First-principles data

According to DFT (r2SCAN), Cs2Cu2TiGeO6 [No. 11] has a total magnetic moment of 0.00 μB per formula unit.
At the DFT (PBEsol) level, sodium chromium disulfide [No. 164] (remark: other calculations of this phase find no net moment) shows a total magnetic moment of 3.0 μB per formula unit.
At the DFT (r2SCAN) level, Hf4NiSi4 [C2/m] shows a total magnetic moment of 0.00 μB per formula unit.
At the DFT (LDA) level, MnCoSe2 [No. 115] (remark: doubtful; other calculations of this phase find no net moment) shows a total magnetic moment of 1.25 μB per formula unit.
At the DFT (PBEsol) level, Eu2CdZn [No. 123] (remark: other calculations of this phase find no net moment) shows a total magnetic moment of 14.01 μB per formula unit.
According to r2SCAN+rVV10, RaBa(O2)2 [No. 62] has a total magnetic moment of 0.00 μB per formula unit.
According to DFT (r2SCAN), K2CuCl2F2 [Cmce] has a total magnetic moment of 1.00 μB per formula unit.
At the r2SCAN+rVV10 level, MnPd15Se31I [No. 1] (remark: the magnetic order is undecided) shows a total magnetic moment of 4.08 μB per formula unit.